Computed values

PBEsol run on Ti₃Ru₃GeSi₂ (space group P6̄2m) finished: E_f = -0.77 eV atom⁻¹
r2SCAN run on Rb₄CmF₁₀ (space group P1̄) finished: E_f = -2.80 eV atom⁻¹
r2SCAN+rVV10 run on Mg0.875Ag0.125Te (space group P63mc), random alloy finished: E_f = -0.85 eV atom⁻¹
r2SCAN run on Li₄SrPt (space group Pmma) finished: E_f = -0.30 eV atom⁻¹
r2SCAN+rVV10 run on RbPrTe4 (space group P4/nbm) finished: E_f = -1.15 eV atom⁻¹
r2SCAN run on NiRhCu₃ (space group Cc) finished: E_f = 0.05 eV atom⁻¹
PET-OMAD-S (machine-learned potential) run on SiSn (space group P4₁22) finished: E_f = 0.14 eV atom⁻¹
r2SCAN+U run on Li₃Ni₅OF₁₁ (space group P1) finished: E_f = -2.40 eV atom⁻¹
r2SCAN+SOC run on Ga₅Al₂N₇ (space group Imm2) (remark: doubtful: it includes the strain energy of another functional's geometry) finished: E_f = -0.92 eV atom⁻¹
PBEsol run on Ir₃S₈ (space group R3̄) finished: E_f = -0.45 eV atom⁻¹
vdW-DF-cx run on PdSe (space group P4₂/mbc) finished: E_f = -0.29 eV atom⁻¹
r2SCAN run on CaGaSiH (space group P3m1) finished: E_f = -0.46 eV atom⁻¹